Task: estimate the r2SCAN result for Mg₄NiBi in C2/c, no. 15.
Answer: DOS(EF) (with SOC) 0.36 per eV per atom

Task: estimate the r2SCAN result for ThIrAl in P6̄2m, no. 189.
Answer: mean imaginary part of the interband dielectric function from 800 to 2500 nm 41

Q: What does r²SCAN+D3(BJ) give for GeSnO4 in Cc?
A: The lowest ω_opt(Γ) (< 0 if imaginary) is 15.84 cm-1, the average high-frequency dielectric constant is 2.778 and the static refractive index n(0) averaged over directions is 1.667.

Task: estimate the r2SCAN result for antiperovskite Sc₃InC in Pm3̄m, no. 221.
Answer: C11 227 GPa, C12 42.7 GPa and C44 87.3 GPa

Q: What does r²SCAN+rVV10 give for SrB2Se6 in Cmc21?
A: The average QTAIM charge of Sr is 1.56 e, the average QTAIM charge of B is 0.88 e and the average QTAIM charge of Se is -0.55 e.

Q: What does HSE06 give for the point defect Sr_Cs in β-Cs₂I₄O₁₁ (on the 4e position, fractional coordinates 0.37, 0.25, 0.43)?
A: The trap level Et − Ev (+/-) is 2.63 eV and the trap depth Ec − Et (+/-) is 1.70 eV.

Q: What does LC-ωPBE give for Cu₂SiSe₃ in Cc, no. 9 (biaxial ε∥ = +4.5%, (100) plane)?
A: The absorption edge at α = 10 μm⁻¹ is 5.886 eV, the optical reflectance for 589 nm light is 15.78 %, the refractive index at 589 nm is 2.318, the 589 nm extinction coefficient is 0.000, the refractive index at 193 nm is 3.158 and the 193 nm extinction coefficient is 1.048.

Task: estimate the r²SCAN+rVV10 result for SnAs4S7 in P21/m.
Answer: heat of formation -0.2 eV per atom

Q: What does r²SCAN with HSE06's shift give for amorphous (HfO₂)₀.₆₉₅(Ta₂O₅)₀.₁₉₈(ZrO₂)₀.₁₀₈ (remark: a learned potential made the glass)?
A: The computed Tauc gap is 4.841 eV and the refractive index at 633 nm is 2.124.

Q: What does r²SCAN+rVV10 give for CaPtMnSi2 in I-4m2?
A: The heat of formation is -0.8 eV per atom.

Q: What does PET-OMat-S (machine-learned potential) give for BaCrNiAs₂ in I4̄m2, no. 119?
A: The lowest ω_opt(Γ) (< 0 if imaginary) is 83.46 cm-1.

Q: What does r²SCAN+rVV10 shifted to the HSE06 gap give for K₂SiP₂ in Ibam, no. 72?
A: The long-wavelength refractive index is 2.33, the ε∞ is 5.44, the refractive index at 589 nm is 2.52, the double refraction at long wavelengths is 0.313, the birefringence (λ = 589 nm) is 0.409 and the lowest photon energy with direct absorption coefficient α_dir ≥ 1 μm⁻¹ is 2.58 eV.